Computed values

intermetallic Fe₃Rh₄In [Pmmm] was studied in DFT (LDA) (remark: another spin order may be lower), where its net moment per formula unit equals 12.34 μB.
intermetallic Ru₃Co₂Ni₂ [Cm] was studied in HISS (remark: another spin order may be lower), where its total spin moment per formula unit equals 10.24 μB.
Within DFT-PBE, Pb₃IF₅ [P6̄m2] is found to have a magnetic moment of 0.00 μB per formula unit.
V₃Te₂Br₄ [P3̄m1] was studied in r2SCAN+rVV10, where its magnetic moment equals 0.00 μB per formula unit.
Within LAK, intermetallic Ti₃In₂ [R3̄m] (remark: doubtful; other calculations of this phase find no net moment) is found to have a total spin moment per formula unit of 1.71 μB.
Mg₄VO₅ (magnesium vanadium oxide) [I4/m] was studied in DFT-r2SCAN, where its net moment equals 0.00 μB per formula unit.
Zr2FeAu [P4/mmm] was studied in DFT-r2SCAN, where its net moment equals 0.00 μB per formula unit.
BaCl2 [P-62m] was studied in r2SCAN+rVV10, where its net magnetic moment equals 0.00 μB/formula unit.
Within PW91, intermetallic MnFe₃ [P4/mmm] (remark: other calculations of this phase find no net moment) is found to have a magnetic moment of 7.07 μB per formula unit.
Within DFT-r2SCAN, intermetallic ScRh₂ [Fd3̄m] is found to have a total magnetic moment per formula unit of 0.00 μB.
BaAg2SiTe4 [I-42m] was studied in r2SCAN+rVV10, where its net magnetic moment equals 0.00 μB per formula unit.
Within DFT-HSE06, intermetallic BaEuAl₈ [Cmmm] (remark: another spin order may be lower) is found to have a magnetic moment of 7.34 μB per formula unit.
Within DFT-r2SCAN, intermetallic Zr₃Ti₂Mn₃ [P6/mmm] is found to have a total spin moment of 0.91 μB/formula unit.
Ga₂IBr [P1̄] was studied in r2SCAN+D4, where its magnetic moment equals 0.00 μB per formula unit.
Ag2In2GeS6 [Cc] was studied in r2SCAN+rVV10, where its net magnetic moment equals 0.00 μB per formula unit.
Within HSEsol, PbCu2S2 [I4/mmm] is found to have a magnetic moment per formula unit of 0.00 μB.
Within HSEsol, SrCu₂GeSe₄ [Ama2] is found to have a total magnetic moment per formula unit of 0.00 μB.
AlB2-type manganese diboride was studied in r2SCANh (remark: in its own antiferromagnetic order), where its net moment per formula unit equals 0.00 μB.
Al4CO4 [Cmc21] was studied in r2SCAN+rVV10, where its magnetic moment equals 0.00 μB/formula unit.
Within DFT-r2SCAN, Cs₁₁La₁₃N₂Se₃S₂₀ [P1] is found to have a net magnetic moment of 0.00 μB per formula unit.
intermetallic Mn₂NiAu₃ [Cmmm] was studied in DFT-PBEsol, where its net moment per formula unit equals 0.00 μB.
AgSnTe₃ (silver tin telluride) [R3m] was studied in r2SCAN+rVV10, where its total spin moment equals 0.00 μB per formula unit.
Within DFT-r2SCAN, LiCaGe (lithium calcium germanide) [Pnma] is found to have a net magnetic moment of 0.00 μB per formula unit.
intermetallic NaAu₃Bi₂ [P3m1] was studied in DFT-PBE, where its magnetic moment equals 0.00 μB per formula unit.
Within DFT-r2SCAN, SrNb [Cmcm] is found to have a magnetic moment per formula unit of 0.00 μB.
ZnSc3N2 [P63/mmc] was studied in DFT-r2SCAN, where its net moment equals 0.2 μB/formula unit.
Within DFT-HSE06, LaTiSbO₆ [P312] is found to have a magnetic moment per formula unit of 0.00 μB.
Ta₅NiH₄ (tantalum nickel hydride) [P4̄m2] was studied in DFT-r2SCAN (remark: the magnetic order is undecided), where its net moment equals 0.68 μB per formula unit.
RbPt4Sb2 [Cmmm] was studied in r2SCAN+rVV10, where its total magnetic moment per formula unit equals 0.00 μB.
Tl₂Nb₂O₇ pyrochlore was studied in r2SCAN+rVV10, where its magnetic moment equals 0.00 μB/formula unit.
Within LAK, Sr₂CrTaO₆ (strontium chromium tantalum oxide) [I4/m] (remark: not the ground state) is found to have a net moment of 3.0 μB/formula unit.
Within DFT-r2SCAN, Re₂BeAlSi₂ (rhenium beryllium aluminum silicide) [Amm2] (remark: the magnetic order is undecided) is found to have a magnetic moment of 0.26 μB per formula unit.